First-principles data

Formula; Space group; Functional; Remark; Result
orthorhombic CsTbZnSe3; Cmcm; HSEsol; 4f moments left out; magnetic moment 0.00 μB per formula unit
monoclinic BaSb2Se4; P2_1/c; r²SCAN+rVV10; -; magnetic moment 0.00 μB/formula unit
tetragonal Ni2VGa; I4/mmm; DFT-r2SCAN; the magnetic order is undecided; magnetic moment 0.00 μB/formula unit
monoclinic Y2NiMnO6; P2_1/c; DFT-r2SCAN; -; total magnetic moment 5.0 μB per formula unit